Calculated properties

## W3GaC2 [P6_3/mmc, #194]
LDA results
remark: doubtful: it includes the strain energy of another functional's geometry
enthalpy of formation: 0.09 eV per atom